Calculated properties

Formula & Space group & Case & Theory & Result & experiment \\
\hline
Br10 Pt1 Sc6 & P-1 & - & r2SCAN+rVV10 with independent particles and HSE06's gap, at long wavelengths & long-wavelength birefringence in the independent-particle approximation 0.107; index of refraction n(λ → ∞) at the independent-particle level 2.64 & - \\
O1 Zn1 & F-43m & +1% (001) biaxial strain & GW (G0W0@PBE) & calculated band gap 1.8 eV & unstrained O1 Zn1 (zinc blende, F-43m): band gap = 3.27 eV \\